Simulation summary

crystal & space group & functional & L* (CIELAB colour) & CIE a* & CIELAB b* & CIELAB chroma C* \\
\hline
Y2Pd3Ag4 & C2/m & r2SCAN meta-GGA & 72 & -2 & -1 & 2 \\
MoNi5 & P-62m & r2SCAN meta-GGA & 84 & -1 & -4 & 4 \\
RhRuZrSc & F-43m & r2SCAN meta-GGA & 74 & 0.00 & 7 & 7 \\
ZrSrSb2 & R-3m & r²SCAN+rVV10 & 62 & 7 & -8 & 10 \\
Ca3Cu2Ag4 & C2/m & r2SCAN meta-GGA & 88 & -4 & 7 & 8 \\
Ag2Pd9Sc & P4/mmm & r2SCAN meta-GGA & 81 & 3 & -1 & 3 \\
PbTh & I4_1/amd & r2SCAN meta-GGA & 81 & 0.00 & 0.00 & 0.00 \\
Ni4Ca2AsP3 & P-4m2 & r2SCAN meta-GGA & 74 & 6 & 17 & 18 \\